Computed values

compound, space group, method, result
Mn3As2, Cmc21, r²SCAN, ⟨q_Bader⟩(Mn) 0.83 e; ⟨q_Bader⟩(As) -1.25 e
C8H8Br4, P21/c, r2SCAN+rVV10, ⟨q_Bader⟩(C) -0.02 e; ⟨q_Bader⟩(H) 0.04 e; ⟨q_Bader⟩(Br) -0.04 e
Ba2Ag2ZnO2Se2, Cmce, r²SCAN, ⟨q_Bader⟩(Ag) 0.25 e; ⟨q_Bader⟩(Ba) 1.50 e; ⟨q_Bader⟩(Zn) 1.15 e; ⟨q_Bader⟩(O) -1.35 e; ⟨q_Bader⟩(Se) -0.97 e
Be2MnCl6, C2/c, r2SCAN+U, ⟨q_Bader⟩(Be) 1.73 e; ⟨q_Bader⟩(Mn) 1.44 e; ⟨q_Bader⟩(Cl) -0.82 e
K2EuP4O12, I-4, r²SCAN, ⟨q_Bader⟩(K) 0.89 e; ⟨q_Bader⟩(Eu) 1.69 e; ⟨q_Bader⟩(P) 3.85 e; ⟨q_Bader⟩(O) -1.57 e
FeNi, I41/amd, r²SCAN, ⟨q_Bader⟩(Fe) 0.32 e; ⟨q_Bader⟩(Ni) -0.32 e
Na2CrV2Se6, C2/m, r²SCAN, ⟨q_Bader⟩(Na) 0.86 e; ⟨q_Bader⟩(Cr) 1.24 e; ⟨q_Bader⟩(V) 1.43 e; ⟨q_Bader⟩(Se) -0.97 e
C9H19NO7, P1, r2SCAN+rVV10, ⟨q_Bader⟩(C) 0.67 e; ⟨q_Bader⟩(H) 0.19 e; ⟨q_Bader⟩(O) -1.23 e; ⟨q_Bader⟩(N) -1.04 e